First-principles data

Na3Ca2BiO6 (space group Fddd, #70)
functional: r2SCAN meta-GGA
electron Frohlich coupling: 2.11
electron polaron binding: 128 meV
electron polaron mass: 0.79 m_e
hole Frohlich coupling: 6.01
mean longitudinal polar phonon: 59 meV

C8H8Cl2CuNO2 (space group P-1, #2)
functional: r2SCAN+rVV10
calculated band gap: 1.70 eV

BaAg2Ga2 (space group P4/nmm, #129)
functional: r2SCAN meta-GGA
states at the Fermi level: 0.62 per eV per atom

tetragonal hafnia
functional: GGA-PBEsol
mean lattice thermal conductivity at 300 K: 4.908 W/(m K)
lattice thermal conductivity across the c axis at 300 K: 5.346 W/(m K)
lattice thermal conductivity along the c axis at 300 K: 4.032 W/(m K)
mean lattice thermal conductivity at 300 K with a single isotope of each element: 4.912 W/(m K)
measured: HfO2 (monoclinic, P21/c): thermal conductivity = 1.14 W/(m K); HfO2 (phase not stated): thermal conductivity = 1.67 W/(m K) (311 K), thermal conductivity = 1.73 W/(m K) (ceramic, density 9.0 g/cm3)

tetragonal CuAl2(101)/body-centered tetragonal In(101) junction
functional: r2SCAN+rVV10
work of separation: 1.40 J/m²
shortest distance across: 2.69 Å
contact potential: 0.687 eV

LiYbPd2Sn4 (space group Amm2, #38)
functional: r2SCAN meta-GGA
formation energy: -0.56 eV/atom

MnAg2Zn4 (space group Cmmm, #65)
functional: r2SCAN + SOC
spin magnetisation: 0.41 T

Zr4CoNiBi2 (space group Pm, #6)
functional: r2SCAN meta-GGA
mean Bader basin volume (Zr): 16.2 Å³
mean Bader basin volume (Co): 20.4 Å³
mean Bader basin volume (Ni): 20.4 Å³
mean Bader basin volume (Bi): 30.7 Å³